Computed values

We ran r2SCAN with HSE06 band edges on S_O in tetragonal Li4UO5 [No. 87] (site 8h at 0.09 0.71 0) and found that its emission width at 300 K (electron capture at charge +1) is 0.54 eV.

When W_V in monoclinic V2O3(SeO3)2 [No. 14] (site 4e at 0.04 0.17 0.43) is calculated with r2SCAN+rVV10 with HSE06 band edges (remark: further charges may be stable), the emission width at 300 K (hole capture at charge 0) is 0.54 eV.

When Se_Al in monoclinic Al2Se3 [No. 9] (site 4a at 0 0.07 0) is calculated with r2SCAN with HSE06 band edges (remark: further charges may be stable), the emission width at 300 K (hole capture at charge -3) is 0.33 eV.

We ran r2SCAN with HSE06 band edges on Zn_i in tetragonal Mg3ZnO4 [No. 123] (remark: further charges may be stable) and found that its emission width at 300 K (hole capture at charge +1) is 0.62 eV.

When V_O in monoclinic LaY7O12 [No. 15] (site 8f at 0.13 0.36 0.03) is calculated with r2SCAN with HSE06 band edges, the emission width at 300 K (hole capture at charge +1) is 0.59 eV.

We ran r2SCAN+rVV10 with HSE06 band edges on As_Ge in high-temperature GeS2 (site 4e at 0.34 0.5 0.7) and found that its emission width at 300 K (electron capture at charge +1) is 0.53 eV.

We ran r2SCAN with HSE06 band edges on Li_Mg in inverse spinel Mg2SnO4 [No. 74] (site 4e at 0 0.25 0.64) (remark: further charges may be stable) and found that its emission width at 300 K (electron capture at charge 0) is 0.71 eV.

We ran r2SCAN with HSE06 band edges on Mg_Tm in rhombohedral RbTmO2 [No. 166] and found that its emission width at 300 K (electron capture at charge 0) is 0.66 eV.

When F vacancy in BaSr2AlO4F [I4/mcm] is calculated with r2SCAN with HSE06 band edges, the emission width at 300 K (hole capture at charge 0) is 0.57 eV.

When V_P in cubic InAl3P4 [No. 215] is calculated with r2SCAN with HSE06 band edges, the emission width at 300 K (hole capture at charge 0) is 0.35 eV.

We ran r2SCAN+rVV10 with HSE06 band edges on In_Sn in tetragonal BaSnF4 [No. 129] and found that its emission width at 300 K (electron capture at charge 0) is 0.66 eV.

We ran r2SCAN with HSE06 band edges on Ga_La in orthorhombic NaLaGa4S8 [No. 70] (site 8b at 0.12 0.12 0.62) (remark: further charges may be stable) and found that its emission width at 300 K (hole capture at charge -1) is 0.47 eV.